Computed values

| Crystal | Space group | Case | Theory | Remark | Result |
|---|---|---|---|---|---|
| monoclinic FePtSb4 | P2/m, #10 | - | r2SCAN | - | elastic constant (C46) -7.1 GPa |
| α-Ga4GeO8 | - | hydrogen in an interstitial position, at the allowed chemical potentials that minimize its formation energy | r2SCAN with HSE06 band edges | - | formation energy with Fermi level in mid gap -0.02 eV |
| tetragonal V2Nb2CN3 | P4mm, #99 | - | PBEsol | - | formation energy -0.97 eV per atom |
| Hf3TiCN3 | Pm-3m | - | PBEsol | without LO-TO splitting | highest zone-center phonon frequency 617 cm⁻¹ |
| Pm-3m PbTiO3(110)/I-42d CuInS2(110) interface | - | - | r2SCAN+rVV10 | - | work of separation 1.22 J/m²; shortest distance across 2.20 Å; interface dipole -1.17 eV |
| hexagonal Nb2MnAl3 | P6_3/mmc, #194 | - | r2SCAN | - | electrons per atom (filled shells, Nb 4d) 4.3; band centre from the Fermi level (filled shells, Nb 4d) -1.93 eV; electrons per atom (filled shells, Mn 3d) 5.7; band centre from the Fermi level (filled shells, Mn 3d) -2.64 eV; electrons per atom (filled shells, Al 3p) 2.4; band centre from the Fermi level (filled shells, Al 3p) -3.63 eV |
| orthorhombic SnGe3Se4 | Pmn2_1, #31 | - | r2SCAN+rVV10 | - | electrons per atom (filled shells, Sn 5s) 1.8; band centre from the valence band top (filled shells, Sn 5s) -6.10 eV; electrons per atom (filled shells, Sn 5p) 1.8; electrons per atom (filled shells, Ge 4s) 1.8; band centre from the valence band top (filled shells, Ge 4s) -7.16 eV; electrons per atom (filled shells, Ge 4p) 2.0 |
| monoclinic TiPd2CuAu | P2_1/m, #11 | - | r2SCAN | - | mean Bader charge (Ti) 1.57 e; mean Bader charge (Pd) -0.47 e; mean Bader charge (Cu) 0.05 e; mean Bader charge (Au) -0.67 e |
| monoclinic Na2ScCoO4 | P2/m, #10 | - | r2SCAN | doubtful | mean electron effective mass 1.10 electron masses |
| orthorhombic FePt3Cu2 | Cmmm, #65 | - | r2SCAN | - | lowest optical phonon at the zone centre (negative if imaginary) 78.18 cm⁻¹ |
| tetragonal La2Pt4CuP3 | P-4m2, #115 | - | r2SCAN | - | field gradient Vzz (La) -1.58 ×10²¹ V/m²; field gradient's asymmetry (La) 0.50; quadrupole coupling size (La) 7.85 MHz; highest NQR line (La) 1.64 MHz; field gradient Vzz (Cu) 2.62 ×10²¹ V/m²; field gradient's asymmetry (Cu) 0.00 |
| zinc-blende SiGe | F-43m | Sn on Ge's site next to interstitial F, an ordered alloy | r2SCAN | Sn_Ge(0) can rearrange into a lower defect; F_i can rearrange into a lower defect | binding energy (positive if they attract) (Sn_Ge(0) + F_i(-1) → Sn_Ge–F_i(-1)) 0.05 eV |